Calculated properties

Q: What does r2SCAN with HSE06 band edges give for the O self-interstitial (O_i) in orthorhombic Y2W3O12?
A: The ZPL (h⁺ capture at q = -1) is 3.43 eV, the lattice reorganization energy λ (h⁺ capture, initial q = -1) is 2.40 eV, the mean phonon energy of the q → q + 1 hole-capture transition with q = -1 is 34 meV, the lower bound on the HR factor for hole capture at charge -1 is 70.3, the classical hole capture barrier from the configuration coordinate diagram (initial charge -1) is 0.11 eV and the peak photon energy emitted if hole capture by the -1 charge state is radiative is 1.02 eV.